Simulation summary

K3Na2AlF9 (P-3m1)
functional: r2SCAN meta-GGA
per-atom electron population of the occupied K(3p) states: 6.0
K 3p-band center vs. EF (occupied states): -9.75 eV
per-atom electron population of the occupied Al(3p) states: 0.5
Al 3p-band center vs. EF (occupied states): -2.84 eV
per-atom electron population of the occupied F(2p) states: 5.7
F 2p-band center vs. EF (occupied states): -1.43 eV

C8H24FeN2Se10Sn4 (I-4)
functional: r2SCAN+rVV10
mn* parallel to the (001) plane: 0.93 m0
electron mass parallel to the c-axis: 0.45 m0

Mg2ZnInGa (P21/m)
functional: r2SCAN meta-GGA
mean atomic volume: 20.6 A^3/atom

Sc3ZrN3 (I-43m)
functional: r2SCAN meta-GGA
D_calc: 4.77 g/cc
decomposition energy ΔEd (compound minus competing phases): 50 meV/atom
cohesive energy of the solid: 6.41 eV/atom
density of states at the Fermi level: 0.35 per eV per atom

SrNiAl2 (R3m), (11-20) surface, film 6.3 angstroms in thickness
functional: PET-OMat-S (machine-learned potential)
E_surf: 0.89 J m⁻²

MgPdGa6 (C2/m)
functional: r2SCAN meta-GGA
magnitude of CQ(Pd): 76.2 MHz
position of the highest-frequency peak in the palladium NQR spectrum: 21.2 MHz

SrMg5Sb4 (P-3m1)
functional: r2SCAN with spin–orbit coupling
remark: The undoped crystal's own electrons and holes change the coefficient by 10 μV/K or more up to 10¹⁸ per cm³ at 600 K and up to 10¹⁹ at 900 K, and the second set's often at heavier doping and lower temperature too. Those values hang on the gap, and on giving electrons and holes the same relaxation time. r2SCAN usually makes a gap too narrow. HSE06 gives these bands a gap of 0.71 eV
undoped Seebeck coefficient at 600 K: -146 uV/K
undoped Seebeck coefficient at 900 K: -159 uV/K

rutile TiO2 (P42/mnm), Ga on Ti's site
functional: r2SCAN with HSE06 band edges
ε(0/−1) − Ev: 0.14 eV
Ec − ε(0/−1): 3.24 eV